r2SCAN with HSE06 band edges predicts that Li on Mg's site in MgS (space group F-43m) has an emission FWHM at 300 K for electron capture in charge state 0 of 0.53 eV.
r2SCAN with HSE06 band edges predicts that carbon incorporated on the oxygen sublattice in beta-NbON (remark: further charges may be stable) has an emission FWHM at 300 K for electron capture in charge state +3 of 0.55 eV.
r2SCAN+rVV10 with HSE06 band edges predicts that the chlorine vacancy in double perovskite Cs2NaErCl6 has a spectral width of the emission at T = 300 K (h⁺ capture, initial q = 0) of 0.58 eV.
r2SCAN with HSE06 band edges predicts that aluminum incorporated on the tin sublattice in BaSnF6 (space group R-3) (remark: further charges may be stable) has an emission FWHM at 300 K for electron capture in charge state 0 of 1.02 eV.
r2SCAN with HSE06 band edges gives In on Ba's site in Ba2InTaO6 (space group Fm-3m) (remark: further charges may be stable) an emission FWHM at 300 K for electron capture in charge state +1 of 0.80 eV.
HSE06 gives hafnium incorporated on the yttrium sublattice in YAG (Y3Al5O12) (space group Ia-3d) (remark: further charges may be stable) a spectral width of the emission at T = 300 K (h⁺ capture, initial q = 0) of 0.65 eV.
r2SCAN with HSE06 band edges gives oxygen incorporated on the phosphorus sublattice in alpha-FeP4 (4e Wyckoff site, (x, y, z) = (0.35, 0.11, 0.15)) a spectral width of the emission at T = 300 K (h⁺ capture, initial q = 0) of 0.19 eV.
r2SCAN with HSE06 band edges gives nitrogen incorporated on the carbon sublattice in rhombohedral B4C (6c position, (x, y, z) = (0, 0, 0.11)) a spectral width of the emission at T = 300 K (h⁺ capture, initial q = 0) of 0.42 eV.
r2SCAN with HSE06 band edges predicts that the oxygen vacancy in Ba7Zr(BO3)6 (space group R-3) (at (0.04, 0.87, 0.17), Wyckoff 18f) has an emission FWHM at 300 K for electron capture in charge state +2 of 0.82 eV.
r2SCAN+rVV10 with HSE06 band edges predicts that oxygen incorporated on the bromine sublattice in CsNb4Br11 (space group Pmma) (crystallographic position 4j, x/a = 0.09, y/b = 0.5, z/c = 0.22) has a spectral width of the emission at T = 300 K (h⁺ capture, initial q = -1) of 0.31 eV.
r2SCAN with HSE06 band edges predicts that the nitrogen vacancy in Zn2VN3 (space group Cmc21) (at (0.15, 0.18, 0.39) on the 8b Wyckoff position) has an emission FWHM at 300 K for electron capture in charge state +2 of 0.48 eV.
r2SCAN with HSE06 band edges predicts that the strontium vacancy in BaSr3F8 (space group Pm-3m) (remark: further charges may be stable) has an emission FWHM at 300 K for electron capture in charge state -1 of 0.98 eV.
r2SCAN with HSE06 band edges gives manganese incorporated on the aluminum sublattice in SrAl2S4 (space group Fddd) (32h position, fractional coordinates 0.08, 0.3, 0.25) (remark: further charges may be stable) an emission FWHM at 300 K for electron capture in charge state 0 of 0.47 eV.
r2SCAN with HSE06 band edges predicts that Al on Zr's site in monoclinic ZrO2 (space group P21/c) (remark: further charges may be stable) has an emission FWHM at 300 K for electron capture in charge state 0 of 0.67 eV.
r2SCAN+rVV10 with HSE06 band edges predicts that europium incorporated on the antimony sublattice in Ba2GeSb4S10 (space group P42/mbc) (8h position, fractional coordinates 0.04, 0.84, 0) has an emission FWHM at 300 K for electron capture in charge state 0 of 0.34 eV.
DD-RSH-CAM predicts that aluminum incorporated on the titanium sublattice in rutile (TiO2) has an emission FWHM at 300 K for electron capture in charge state 0 of 0.80 eV.